SrCoSiO5 (P-1) / r²SCAN+U / unit-cell volume 183.4 Å³ / number of atoms in the cell 16 / volume per atom 11.46 Å³
NbWMo3 (Cmcm) / HSE06 / unit cell volume (20 atoms) 318.0 Å³
alpha-cristobalite silica (P4_12_12) / HSE06 / cell volume (Z = 4) 181.8 Å³
KRhSe2 (R-3m) / revTPSS / cell volume (hexagonal axes, 12 atoms) 274.3 Å³
Ba3Pd2Ge4 (C2/m) / MACE-MPA-0 (machine-learned potential) / volume of the unit cell 502.8 Å³ / number of atoms in the cell 18
Ti2Rh4NiPd (Cmmm) / PET-OMat-S (machine-learned potential) / unit cell volume (Z = 2) 223.6 Å³
LiRu2Si (Fm-3m) / r²SCAN / unit cell volume 191.4 Å³ / number of formula units Z 4 / volume per atom 11.96 Å³
In3NP2 (P3m1) / PBE / cell volume 136.4 Å³ / number of atoms in the cell 6 / volume per atom 22.74 Å³
2H-silicon / vdW-DF3-opt2 / volume of the conventional unit cell 81.44 Å³ / number of atoms in the cell 4 / volume per atom 20.36 Å³
CsCuHfS3 (Cmcm) / r²SCAN / unit cell volume 571.4 Å³ / number of formula units Z 4
NbRh2B2 (Cc) / r²SCAN / cell volume (20 atoms) 226.2 Å³
Au4InSb (R3) / PET-OMat-S (machine-learned potential) / volume of the unit cell (hexagonal axes) 374.5 Å³ / number of formula units Z 3